{"compound": "CdBaO₂", "space_group": "P3₁21, trigonal", "method": "DFT-HSE06", "unit cell volume (12 atoms) [Å³]": 235.0}
{"compound": "ordered Zr₀.₅Ti₀.₅O₂", "space_group": "Cmmm, orthorhombic", "method": "DFT-PBEsol", "unit cell volume [Å³]": 138.4, "number of atoms in the cell": 12}
{"compound": "HoVO4", "space_group": "I41/amd", "method": "RPBE", "conventional cell volume (24 atoms) [Å³]": 332.4, "volume per atom [Å³]": 13.85}
{"compound": "Cs₆H₂ClF₃", "space_group": "Cm, monoclinic", "method": "DFT-PBEsol", "cell volume V (Z = 2) [Å³]": 718.9, "volume per atom [Å³]": 29.95}
{"compound": "Co3Se4O10Cl2", "space_group": "C2/m", "method": "DFT-r2SCAN", "unit cell volume [Å³]": 562.8, "number of atoms in the cell": 38}
{"compound": "Mn₂CuAs₂O₈", "space_group": "P1̄, triclinic", "method": "DFT-r2SCAN", "volume of the conventional unit cell [Å³]": 164.4, "number of atoms in the cell": 13}
{"compound": "wolframite-type TaScO₄", "space_group": "P2/c, monoclinic", "method": "DFT (LDA)", "cell volume V [Å³]": 134.3, "number of formula units Z": 2}
{"compound": "Al₃GaInP₅", "space_group": "Imm2, orthorhombic", "method": "DFT-HSE06", "unit cell volume [Å³]": 428.9, "number of atoms in the cell": 20}
{"compound": "Ba2MgTe2F2", "space_group": "P-4m2", "method": "DFT-HSE06", "conventional cell volume [Å³]": 198.4, "number of formula units Z": 1, "volume per atom [Å³]": 28.34}
{"compound": "Sr3Ca2ZnN3Cl3", "space_group": "Cm", "method": "DFT-r2SCAN", "unit cell volume (Z = 2) [Å³]": 485.5}
{"compound": "FeMnF₅", "space_group": "C2, monoclinic", "method": "r2SCAN+U", "unit cell volume (Z = 4) [Å³]": 351.1}
{"compound": "sphalerite ZnTe", "method": "DFT (LDA)", "volume of the conventional unit cell (8 atoms) [Å³]": 213.5}
{"compound": "AlScY₆N₈", "space_group": "R3̄m, rhombohedral", "method": "DFT-PBEsol", "unit cell volume (hexagonal axes) [Å³]": 631.7, "number of atoms in the cell": 48}
{"compound": "ScF₃", "space_group": "Fm3̄m, cubic", "method": "PET-OMAD-S (machine-learned potential)", "cell volume (16 atoms) [Å³]": 146.0, "volume per atom [Å³]": 9.123}
{"compound": "Ni₂RuFeY₄", "space_group": "I4/mmm, tetragonal", "method": "DFT-PBEsol", "cell volume V (16 atoms) [Å³]": 294.9, "volume per atom [Å³]": 18.43}
{"compound": "cubic TiPbO₃", "method": "r2SCAN+rVV10", "cell volume V (Z = 1) [Å³]": 60.42}
{"compound": "Sc₃O₄", "space_group": "P321, trigonal", "method": "DFT-r2SCAN", "unit cell volume [Å³]": 842.8, "number of atoms in the cell": 70}
{"compound": "TiTaIrPt5", "space_group": "P4/mmm", "method": "DFT-r2SCAN", "cell volume V [Å³]": 121.7, "number of formula units Z": 1}
{"compound": "Ca₃SSe₂", "space_group": "P6̄m2, hexagonal", "method": "DFT-PBE", "cell volume V [Å³]": 308.0, "number of atoms in the cell": 12, "volume per atom [Å³]": 25.66}
{"compound": "AgCaAs", "space_group": "F4̄3m, cubic", "method": "B1WC", "unit cell volume (12 atoms) [Å³]": 270.0}
{"compound": "ScVO4", "space_group": "P2/c", "method": "DFT-HSE06", "unit cell volume (Z = 2) [Å³]": 122.4}
{"compound": "ZnCdAl4O8", "space_group": "F-43m", "method": "DFT-PBEsol", "unit-cell volume [Å³]": 563.0, "number of formula units Z": 4}
{"compound": "RhNaTe₂", "space_group": "P3̄m1, trigonal", "method": "DFT-PBEsol", "cell volume V (Z = 1) [Å³]": 99.08}
{"compound": "Al₂GaIn₃As₂Sb₄", "space_group": "Cm, monoclinic", "method": "DFT-PBE", "conventional cell volume [Å³]": 740.9, "number of formula units Z": 2}
{"compound": "tetragonal BiOCl", "space_group": "P4/nmm, tetragonal", "method": "DFT-r2SCAN", "cell volume V (Z = 2) [Å³]": 115.0, "volume per atom [Å³]": 19.16}
{"compound": "Ti₂PTe₂", "space_group": "P6₃/mmc, hexagonal", "method": "r2SCAN+rVV10", "cell volume V (Z = 2) [Å³]": 222.1}
{"compound": "LaNiAl2", "space_group": "Cmcm", "method": "DFT-PBEsol", "volume of the conventional unit cell (Z = 4) [Å³]": 308.0, "volume per atom [Å³]": 19.25}
{"compound": "AuPtZr", "space_group": "I4mm, tetragonal", "method": "DFT-r2SCAN", "unit cell volume [Å³]": 108.3, "number of formula units Z": 2}
{"compound": "ZnPt₃V₂", "space_group": "P4/mmm, tetragonal", "method": "DFT-r2SCAN", "unit cell volume [Å³]": 85.86, "number of formula units Z": 1}
{"compound": "TaCuS₃", "space_group": "Pnma, orthorhombic", "method": "r2SCAN+rVV10", "unit-cell volume [Å³]": 388.2, "number of atoms in the cell": 20}
{"compound": "Cd₂SeTe", "space_group": "Cm, monoclinic", "method": "PET-OMat-S (machine-learned potential)", "unit cell volume [Å³]": 641.0, "number of formula units Z": 6}
{"compound": "wurtzite AlSb", "space_group": "P63mc", "method": "SCAN", "cell volume (Z = 2) [Å³]": 117.6, "volume per atom [Å³]": 29.40}